Calculated properties

Calculations on PtS [P42/m] with DFT-r2SCAN yield a bandgap at 300 K computed with the r²SCAN functional of 0.40 eV. Measurements on PtS (P42/mmc) find an optical gap of 0.8 eV (300 K, direct).